Formula, Space group, Method, Formation energy per atom [eV atom⁻¹], observed
LiSi2N3, Cc, r²SCAN, -1.23, -
NiRuGaAl, F-43m, r²SCAN, -0.54, -
Li₂ZnSiTe₄, "I-42m, tetragonal", HSE06+D3, -0.58, -
Sn₂SSe, "I4₁/amd, tetragonal", optB88-vdW, -0.52, -
wurtzite manganese(II) selenide, -, r²SCAN, -0.94, MnSe (Fm-3m): formation enthalpy -154.9 kJ/mol
MgSnF₆ (magnesium hexafluorostannate), "Fm-3m, cubic", r²SCAN, -3.16, -
cubic Laves phase SrPd₂, -, r²SCAN, -0.66, -
K₃PS₃, "R3m, rhombohedral", PBEsol, -0.96, -
La2YSn2, P4/mbm, r²SCAN, -0.86, -
NiCoTeO₆, "P4₂nm, tetragonal", r²SCAN+U, -1.10, -
TiOsIrIn, "F-43m, cubic", PET-OMAD-S (machine-learned potential), -0.32, -
TiIr₂Cu, "I4/mmm, tetragonal", r²SCAN, -0.51, -
SrCaMgBr6, P-31c, r²SCAN+rVV10, -2.11, -
Ba₂ScIr₂O₂, "I4/mmm, tetragonal", r²SCAN, -1.73, -
rock-salt LaSb, Fm-3m, LAK, -1.36, formation enthalpy -70.8 kcal/mol (NaCl type)
ZrNb₆In, "R-3m, rhombohedral", r²SCAN+rVV10, 0.01, -